formula & symmetry & system & functional & result \\
\hline
wolframite-type manganese molybdate & - & - & r²SCAN+U & spin moment of Mn 4.11 μB \\
BaIn3 & Pm-3m & - & WC & energy of formation -0.3 eV per atom \\
CaZn$_{2}$F$_{6}$ & C2/m & hole transport & HSE06 + spin-orbit coupling & Seebeck coefficient at 900 K (doping 1e+18 per cm³) 851 μV/K; Seebeck coefficient at 900 K (doping 1e+19 per cm³) 653 μV/K; Seebeck coefficient at 900 K (doping 1e+20 per cm³) 455 μV/K; Seebeck coefficient at 900 K (doping 1e+21 per cm³) 258 μV/K \\
Cd$_{2}$BiCl & R3m & - & PBEsol & density of states within about 0.2 eV of the Fermi level 0.209 states/eV per atom; mean Fermi velocity 4.273 10⁵ m/s \\
Mg$_{2}$CrTaN$_{4}$ & P2/m & neutral vacant tantalum site, under tantalum-rich conditions & r2SCAN & unrelaxed formation energy 11.65 eV; change of net moment 3 μB \\
CsSr(CO$_{3}$)$_{2}$ & C2/c & - & r2SCAN & electrons per atom (filled shells, Cs 5p) 6.0; band centre from the Fermi level (filled shells, Cs 5p) -6.29 eV; electrons per atom (filled shells, C 2p) 1.3; band centre from the Fermi level (filled shells, C 2p) -5.92 eV; electrons per atom (filled shells, O 2p) 4.7; band centre from the Fermi level (filled shells, O 2p) -3.15 eV \\
Mn$_{4}$ZnC$_{2}$P & P-6m2 & - & r2SCAN & mean Bader charge (Mn) 0.92 e; mean Bader charge (Zn) -0.19 e; mean Bader charge (C) -1.37 e; mean Bader charge (P) -0.73 e \\
Sc$_{5}$In$_{3}$ & P6$_{3}$/mcm & - & r2SCAN & plasma frequency 1.71 eV; rms Fermi velocity 1.48 ×10⁵ m/s; resistivity times mean free path 27.2 ×10⁻¹⁶ Ω m²; lowest plasma frequency 1.67 eV; highest plasma frequency 1.78 eV; resistivity times mean free path along best axis 24.1 ×10⁻¹⁶ Ω m² \\
Zr$_{2}$NiRhCu$_{2}$In$_{2}$ & P-4m2 & - & r2SCAN & colour CIELAB (L*) 73; colour CIELAB (a*) 3; colour CIELAB (b*) -3; colour CIELAB (C*) 4 \\
In3AlN4 & Pm & neutral In vacancy (site 6 of 6), 32-atom cell & LDA & net spin moment of the cell 3 μB; largest spin moment on one atom 0.756 μB \\
AlGaTe2 & P4/nmm & 2 + 2 superlattice & PBEsol & calculated band gap 0.0 eV \\
La$_{4}$GeTe$_{4}$ & Cmce & - & r²SCAN+D4 & net moment 0.0 μB per atom \\